## SnAuPr (P63/mmc)
PET-OMat-S (machine-learned potential) results
volume of the conventional unit cell (Z = 2): 156.0 Å³